First-principles data

## In3Y7C2 [Cmmm, no. 65]
r2SCAN results
ε_1 at 633 nm: 8.4
imaginary permittivity ε″ at 633 nm: 21

## AuCu3Y2 [Imm2, no. 44]
r2SCAN results
ε_1 at 633 nm: -11
imaginary permittivity ε″ at 633 nm: 13